Computed values

Calculations on the Bi2O9Se2(001) surface (C2/m) with r2SCAN yield a surface ionization potential of 6.91 eV. Calculations on IrRu2O7 (P21212) with r2SCAN+rVV10 yield a magnetic moment of 0.00 μB per atom.